DFT-r2SCAN predicts that Tc₂TaHf(211) (Fm3̄m) has a surface energy per unit area of 3.05 J/m².
GFN1-xTB (tight binding) predicts that AlB₄N₅ (I4̄m2) (+1% uniaxial strain along [110]) has an E_strained − E_unstrained of 0.987 meV atom⁻¹ and a stress along the uniaxial loading direction (positive for tension) of 4.600 GPa.
DFT-r2SCAN predicts that CoBaSi₂(001) (Pmmn) (no spin) has an E_vac − EF of 1.53 eV.
r2SCAN+rVV10 gives ZrPdBaSe₃ (P2₁/m) a worst-axis resistivity scaling figure of merit ρ0 × λ of 900 ×10⁻¹⁶ Ω m².
DFT-PBEsol predicts that CoFe₄B₃(310) (I4/mcm) has a surface energy per unit area of 3.28 J/m².
DFT-r2SCAN predicts that Sn₂Rb₂O₃ (R3̄m) has an average Rb vibrational frequency ωav of 80 cm⁻¹, an average Sn vibrational frequency ωav of 153 cm⁻¹ and an average O vibrational frequency ωav of 320 cm⁻¹.
DFT-PBEsol predicts that Rh₂SrSe₆ (P3̄1m) has a density of 6.200 g/cm3, an avg. NN distance rNN of 2.550 Å, a length of lattice vector a of 6.905 Å, a cell length c of 4.976 Å and a ⟨d⟩ from the Se site to its 2 NNs of 2.493 Å.
DFT-r2SCAN predicts that Y₃N₂S (P3̄m1) has a wavelength of the reflectance dip of 510 nm and a minimum reflectance of the dip of 8 %.
r2SCAN+U predicts that brownmillerite-type Co₂La₂O₅ has an average La vibrational frequency ωav of 123 cm⁻¹, an average Co vibrational frequency ωav of 212 cm⁻¹ and an average O vibrational frequency ωav of 359 cm⁻¹.
r2SCAN+rVV10 with HSE06 band edges predicts that a film of Au(111) on ScAl₃N₄(010) [wurtzite (11-20)] (remark: this method failed a lab check: a barrier's change between two metals on one substrate) has an n-type SBH of 2.81 eV and a p-type SBH of 2.23 eV.
DFT-r2SCAN gives Nb₃LaO₉ (C2) a zz component of the La electric-field-gradient tensor in its principal axis system of 2.34 ×10²¹ V/m², an asymmetry parameter of the electric field gradient at La of 0.63, a La quadrupolar coupling constant CQ (absolute value) of 11.6 MHz and a position of the highest-frequency peak in the lanthanum NQR spectrum of 2.39 MHz.
DFT-r2SCAN gives Ga₂FeTi₆ (P6̄2m) a total magnetic moment per atom of 0.14 μB/atom.